AgVICl6 in P1 was studied in r2SCAN+rVV10, where its conventional cell volume equals 242.4 Å³, its number of atoms in the cell equals 9 and its volume per atom equals 26.93 Å³.
Within N12, PbSe2 in I4/mcm is found to have a cell volume (12 atoms) of 319.7 Å³.
Within GGA-PBE, SnGeO4 in Pmn21 is found to have a volume of the unit cell (12 atoms) of 133.2 Å³ and a volume per atom of 11.10 Å³.
GaAlP2 in P-4m2 was studied in GFN1-xTB (tight binding), where its volume of the unit cell (4 atoms) equals 87.69 Å³.
Within r2SCAN meta-GGA, La2LuSi2 in P4/mbm is found to have a unit cell volume (Z = 2) of 263.4 Å³.
Pb2ZrTiO6 in I4mm was studied in MACE-MPA-0 (machine-learned potential), where its unit-cell volume (20 atoms) equals 283.7 Å³.
InAlSi2O6 in Fmm2 was studied in r2SCAN meta-GGA, where its unit cell volume equals 1390 Å³ and its number of formula units Z equals 8.
MnNi5 in P-62m was studied in MEAM (force field), where its cell volume (6 atoms) equals 67.23 Å³.